Simulation summary

compound, symmetry, method, thin-film extinction coefficient (k) at λ = 248 nm, thin-film refractive index (n) at λ = 248 nm
Mn3Pd7, C2/m, "r²SCAN, with independent particles", 2.21, 1.29
rhombohedral O12 Sb1 Sm6, R-3, "r²SCAN with the gap of HSE06, with independent particles", 0.00, 2.07